Simulation summary

VFePt2 (space group P4/mmm) was studied in PET-OMat-S (machine-learned potential), where its bulk modulus B equals 131 GPa. Within PET-OMat-S (machine-learned potential), Cu7Zn (space group Fm-3m) is found to have a bulk modulus B of 135 GPa. BF8N (space group Pbcm) was studied in r2SCAN+rVV10, where its bulk modulus B equals 20 GPa. Within DFT (PBEsol), Mg3HgO4 (space group P-6m2) is found to have a bulk modulus B of 116 GPa. Within r2SCAN meta-GGA, AsC2GaV4 (space group P-6m2) is found to have a bulk modulus B of 197 GPa. Within MACE-MPA-0 (machine-learned potential), Au4NiPt3 (space group R-3m) is found to have a bulk modulus B of 181 GPa. Within r2SCAN meta-GGA, BPd4 (space group C2/c) is found to have a bulk modulus B of 170 GPa. InRuNi2C (space group P4/mmm) was studied in MACE-MPA-0 (machine-learned potential), where its bulk modulus B equals 173 GPa.